First-principles data

DFT-r2SCAN run on HfZrSn (space group No. 189) finished: energy above hull (E_hull) = 20 meV/atom, cohesive energy Ec = 5.58 eV per atom, density of states at the Fermi level = 0.47 per eV per atom, unrenormalised electronic heat capacity coefficient = 3.30 mJ/(mol K²), volumetric mass density = 9.52 g/cm^3, formation energy per atom including spin-orbit coupling = -0.482 eV per atom
DFT-r2SCAN run on CaIrAl5 (space group No. 123) finished: energy above hull (E_hull) = 72 meV/atom, cohesive energy Ec = 4.41 eV per atom, density of states at the Fermi level = 0.28 per eV per atom, unrenormalised electronic heat capacity coefficient = 4.69 mJ/(mol K²), volumetric mass density = 4.79 g/cm^3, formation energy per atom including spin-orbit coupling = -0.529 eV per atom